{"formula": "Cs2(N3)I", "sg": "I4/mmm", "case": "substitutional C on the N site", "xc": "the study of a defect (r2SCAN+rVV10, against HSE06's band edges)", "mid-gap defect formation energy in the most favourable chemical-potential limit [eV]": 1.67}
{"formula": "Mg2GeSiN4", "sg": "Pmn2_1", "case": "substitutional Co on the Si site", "xc": "the study of a defect (r2SCAN, against HSE06's band edges)", "mid-gap defect formation energy in the most favourable chemical-potential limit [eV]": 2.86}